According to r²SCAN with HSE06 band edges, O-site N in BaZn3V2O8(OH)2 [#166] (site 6c at 0 0 0.21) (remark: By its imaginary polar vibration the perfect crystal would distort at 0 K, and these numbers are for the undistorted form) has a unpaired electrons (charge +1) of 2, a unpaired electrons (charge 0) of 1 and a unpaired electrons (charge -1) of 0.00.
According to r²SCAN with HSE06 band edges, Mg on In's site in InPS4 [I-4] has a unpaired electrons (charge +1) of 0.00, a unpaired electrons (charge 0) of 1 and a unpaired electrons (charge -1) of 0.00.
At the r²SCAN with HSE06 band edges level, Ti on Al's site in MgAl2TiO6 [R3] (site 3a at 0 0 0.21) shows a unpaired electrons (charge +1) of 0.00, a unpaired electrons (charge 0) of 1 and a unpaired electrons (charge -1) of 2.
According to r²SCAN with HSE06 band edges, antisite Se on the Zn sublattice in CdZn4Se5 [#160] (site 3a at 0 0 0.8) (remark: further charges may be stable) has a unpaired electrons (charge +1) of 1, a unpaired electrons (charge 0) of 0.00 and a unpaired electrons (charge -2) of 0.00.
At the r²SCAN with HSE06 band edges level, Hf-site Nb in Hf7TiO16 [#1] (site 1a at 0.48 0.48 0.5) (remark: further charges may be stable) shows a unpaired electrons (charge +1) of 0.00 and a unpaired electrons (charge 0) of 1.
According to r²SCAN+rVV10 with HSE06 band edges, Mo-site Re in WMoS4 [#38] has a unpaired electrons (charge +1) of 0.00 and a unpaired electrons (charge 0) of 1.
At the r²SCAN with HSE06 band edges level, N on O's site in Al2Sn(BO3)2F2 [I41/amd] (site 16h at 0 0.01 0.88) (remark: further charges may be stable) shows a unpaired electrons (charge 0) of 1 and a unpaired electrons (charge -1) of 0.00.
At the r²SCAN with HSE06 band edges level, Si-site N in Ca2Mg2GeSi [#99] shows a unpaired electrons (charge +1) of 0.00 and a unpaired electrons (charge 0) of 1.
At the r²SCAN+rVV10 with HSE06 band edges level, a vacancy on the Cd sublattice in Ag2CdGeTeSe3 [#8] shows a unpaired electrons (charge 0) of 0.00, a unpaired electrons (charge -1) of 1 and a unpaired electrons (charge -2) of 0.00.
At the r²SCAN+rVV10 with HSE06 band edges level, Sb-site Mo in CsSbH2Cl8 [#2] shows a unpaired electrons (charge +1) of 0.00, a unpaired electrons (charge 0) of 1 and a unpaired electrons (charge -1) of 2.
According to r²SCAN with HSE06 band edges, In-site Mg in Ag2InAlO4 [#164] has a unpaired electrons (charge 0) of 1 and a unpaired electrons (charge -1) of 0.00.
At the r²SCAN+rVV10 with HSE06 band edges level, antisite Te on the Cd sublattice in MgCdTe2 [#160] (remark: further charges may be stable) shows a unpaired electrons (charge +2) of 0.00, a unpaired electrons (charge +1) of 1, a unpaired electrons (charge 0) of 0.00 and a unpaired electrons (charge -2) of 0.00.